DFT results

| formula | symmetry | method | conventional cell volume [Å³] | number of atoms in the cell |
|---|---|---|---|---|
| IrPtAl2 | #225 | GGA-PBEsol | 222.3 | 16 |